compound & space group & observed & method & frequency of the most intense Raman mode [1/cm] & percent of the area under the Raman spectrum due to the strongest band & scattering efficiency of the most intense Raman band [×10⁻⁹ per cm per sr] & spectrally integrated Raman efficiency (all bands) [×10⁻⁹ per cm per sr] & isotropic average of the electronic dielectric tensor \\
\hline
NaTlF4 & #152 & - & r²SCAN & 413 & 49 & 180 & 370 & 2.62 \\
kermesite (antimony oxysulfide) & - & - & r2SCAN+rVV10 and r2SCAN & 319 & 20 & 4100 & 20000 & 7.81 \\
CuZn2AlSe4 & #121 & - & r²SCAN & 181 & 55 & 1000 & 1800 & 6.71 \\
Ag2HgSiSe3S & Cm & - & r2SCAN+rVV10 and r2SCAN & 168 & 25 & 3700 & 15000 & 8.11 \\
cesium tetraperoxotantalate (Cs3Ta(O2)4) & #121 & - & r²SCAN & 898 & 22 & 53 & 240 & 2.76 \\
LaMg2H7 & #92 & - & r²SCAN & 615 & 19 & 230 & 1200 & 5.47 \\
Zn4Si2O7(OH)2·H2O & #44 & - & r²SCAN & 3643 & 28 & 37 & 130 & 2.67 \\
BaAg2S2 & P-3m1 & - & r²SCAN & 52 & 59 & 2500 & 4200 & 6.42 \\
15R-silicon carbide & - & electronic permittivity = 6.52 (15R, in the basal plane, 300 K) & r²SCAN & 788 & 33 & 51 & 150 & 6.61 \\
BaTeS2 & Imm2 & - & r2SCAN+rVV10 and r2SCAN & 52 & 49 & 8700 & 18000 & 5.73 \\
CdZn4O5 & #119 & - & r²SCAN & 538 & 85 & 4100 & 4800 & 5.18 \\
Sr3CaO4 & #65 & - & r²SCAN & 422 & 89 & 2.6 & 2.9 & 3.53 \\
strontium zinc oxide (SrZnO2) & #152 & - & r²SCAN & 140 & 30 & 48 & 160 & 3.64 \\